tetragonal FrGdS₄ (space group P4/nbm, no. 125) was studied in r²SCAN+rVV10, where its splitting between the top valence band and the next same-spin band equals 0.66 eV.

Within r2SCAN, tetragonal Sr₄Mg₃Ag (space group P4/mmm, no. 123) is found to have an interband part of Im ε(ω) at a photon energy of 0.5 eV of 69, an interband part of Im ε(ω) at a photon energy of 0.75 eV of 21, an interband part of Im ε(ω) at a photon energy of 1 eV of 10, an interband part of Im ε(ω) at a photon energy of 1.25 eV of 6.3, an interband part of Im ε(ω) at a photon energy of 1.5 eV of 5.3 and an interband part of Im ε(ω) at a photon energy of 2 eV of 11.

monoclinic Ca₄GdO(BO₃)₃ (space group Cm, no. 8) was studied in PBE+D3 (remark: in its own antiferromagnetic order), where its magnetization M equals 0.0 μ_B/atom.

orthorhombic Zr₃SnP (space group Cmcm, no. 63) was studied in r2SCAN, where its interband part of Im ε(ω) at a photon energy of 0.5 eV equals 40, its interband part of Im ε(ω) at a photon energy of 0.75 eV equals 39, its interband part of Im ε(ω) at a photon energy of 1 eV equals 33, its interband part of Im ε(ω) at a photon energy of 1.25 eV equals 25, its interband part of Im ε(ω) at a photon energy of 1.5 eV equals 22 and its interband part of Im ε(ω) at a photon energy of 2 eV equals 18.

hexagonal Zr₆BSi₂ (space group P-62m, no. 189) (lattice fixed to that of Ti₆BSi₂) was studied in HSE06, where its theoretical VBM–CBM gap equals 0.0 eV.

Within r²SCAN+rVV10, orthorhombic Nb₄As₃ (space group Cmcm, no. 63) is found to have a current spin polarisation (positive for majority spin) of 0.00 %, a square root of the Fermi-surface average of v_F² of 2.86 10⁵ m/s, a smallest principal plasma frequency of 2.30 eV, a bulk resistivity times mean free path, ρ0λ of 24.9 10⁻¹⁶ Ω m², a best-axis ρλ product of 23.0 10⁻¹⁶ Ω m² and a highest ρλ among the transport axes of 26.4 10⁻¹⁶ Ω m².

Within r²SCAN+rVV10, SrTiN₂(001) grown on AlSb(100) is found to have an interface dipole Δ of -2.92 eV.

Within r2SCAN, trigonal CmCuZnP₂ (space group P3m1, no. 156) is found to have a Zn quadrupolar coupling magnitude of 1.60 MHz and a highest NQR transition frequency for Zn of 0.479 MHz.

Cu(C3H4O3N)2·2H2O (space group P-1) was studied in r²SCAN+rVV10, where its Cu quadrupolar coupling magnitude equals 84.6 MHz and its highest NQR transition frequency for Cu equals 42.9 MHz.

Within r²SCAN+rVV10, K2BePo2 (space group Ibam) is found to have a K 3p electron count per atom (filled states) of 6.0, a potassium 3p band centre (filled states only, valence band top at zero) of -13.96 eV, a Po 6p electron count per atom (filled states) of 4.7 and a polonium 6p band centre (filled states only, valence band top at zero) of -1.32 eV.

orthorhombic Nb₅MnRu₆ (space group Immm, no. 71) was studied in r2SCAN, where its electric field gradient Vzz at Mn equals 0.46 ×10²¹ V/m², its Mn quadrupolar asymmetry parameter ηQ equals 0.09, its Mn quadrupolar coupling magnitude equals 3.65 MHz and its highest NQR transition frequency for Mn equals 1.09 MHz.

Within r2SCAN, the (001) surface of orthorhombic ZnSnAsP (space group I2₁2₁2₁, no. 24) (half a layer of As termination above Sn, from the bulk band edges) is found to have a surface ionisation energy of 5.1 eV.

Within r2SCAN, rhombohedral CaIn₂TiO₆ (space group R3, no. 146) is found to have an In 5s electron count per atom (filled states) of 0.6, an indium 5s band centre (filled states only, valence band top at zero) of -4.63 eV, an In 5p electron count per atom (filled states) of 0.7, an indium 5p band centre (filled states only, valence band top at zero) of -2.82 eV, a Ti 3d electron count per atom (filled states) of 1.9 and a titanium 3d band centre (filled states only, valence band top at zero) of -2.68 eV.

CsReCl6 (space group C2/c) was studied in r²SCAN+rVV10, where its theoretical band-gap energy (incl. SOC) equals 0.00 eV.

tetragonal FePd₃ (space group I4/mmm, no. 139) was studied in HSE06, where its magnetization M equals 1.1 μ_B/atom. In the lab, FePd3 (phase not stated) shows a saturation moment per atom of 1.09 μB (atomically ordered, extrapolated to 0 K and infinite field, magnetic induction).

Within r2SCAN, orthorhombic Fe₃Pt₅ (space group Cmmm, no. 65) is found to have a theoretical band-gap energy (incl. SOC) of 0.00 eV.